First-principles data

Q: What does GGA-PBEsol give for trigonal NaRb2 [P-3m1]?
A: The density is 1.596 g/cc, the average nearest-neighbor distance is 4.290 Å, the a-axis lattice constant is 7.217 Å, the length of lattice vector c is 8.947 Å, the mean interatomic distance between rubidium and its 8 nearest neighbouring atoms is 4.502 Å and the mean interatomic distance between sodium and its 8 nearest neighbouring atoms is 4.418 Å.

Task: estimate the r²SCAN result for orthorhombic BeMnSi [Imm2] (spin polarization neglected).
Answer: density 5.11 g/cc, cohesion energy 3.95 eV/atom and total density of states (TDOS) at EF 0.84 per eV per atom

Task: estimate the r²SCAN result for rhombohedral Ni2La2Ca [R-3m].
Answer: density 4.83 g/cc, cohesion energy 4.04 eV/atom and total density of states (TDOS) at EF 0.989 per eV per atom

Q: What does r²SCAN give for Ba2HfGeO6 [Fm-3m]?
A: The density is 7.88 g/cc, the E_compound − E_competing phases is 44 meV/atom and the cohesion energy is 6.17 eV/atom.